When C₁₁H₁₂Cl₄CuN₂ [C2/c] is calculated with r2SCAN+rVV10, the energy above the convex hull is 210 meV atom⁻¹, the E_coh is 4.59 eV per atom and the ρ is 1.83 g/cc.
When V3CrNi12 [P4/mmm] is calculated with r²SCAN, the dNN(V–Ni) is 2.42 Å, the shortest Ni–Ni distance is 2.47 Å and the dNN(Cr–Ni) is 2.50 Å.
We ran r²SCAN on BaSrCuO₃ [C2/m] and found that its net magnetization is 0.00 μB/atom.
When FrRb(O2)2 [C2/m] is calculated with r²SCAN, the valence-band effective DOS at 300 K is 2.8e+20 per cm³, the separation of the two highest valence bands in the VBM spin channel is 0.12 eV and the magnitude of the VBM offset between spin channels is 0.56 eV.
When SrCaMgSbAs [Cmc2₁] is calculated with r2SCAN+rVV10, the calculated band gap Eg is 1.31 eV.
We ran optB86b-vdW on neutral H at an interstitial site in Mg₃Zr [P4/mmm] (32-atom cell, Zr-rich) (remark: doubtful: it includes the strain energy of another functional's geometry) and found that its E_f is -0.71 eV.
When ordered In₀.₅Ga₀.₅Te₀.₅Se₀.₅ [R3m] is calculated with r²SCAN, the ΔHf is -0.56 eV per atom.
When NaMn(CO₃)(PO₄) [P2₁] is calculated with r2SCAN+U, the electron effective mass along b is 0.87 m₀ and the electron mass parallel to the a-axis is 39 m₀.
When TiMnGa₂ [P4/mmm] is calculated with r²SCAN, the magnitude of the Mn quadrupole coupling constant is 24.7 MHz, the position of the highest-frequency peak in the manganese NQR spectrum is 7.40 MHz, the Ga-site Vzz is -6.25 ×10²¹ V/m², the EFG asymmetry parameter η at the Ga site is 0.75, the magnitude of the Ga quadrupole coupling constant is 25.8 MHz and the position of the highest-frequency peak in the gallium NQR spectrum is 14.1 MHz.
When InGa3P4 [Pm-3m] is calculated with HSE, the calculated band gap Eg is 0.00 eV.
We ran r²SCAN on MgF₂ [I-42d] and found that its net magnetization is 0.00 μB/atom.
We ran r2SCAN+U on Cs₄Rb₂ZnFeO₅ [Cm] and found that its molecular-field ordering temperature is 3.0 K and its asymptotic Curie temperature is -3.3 K.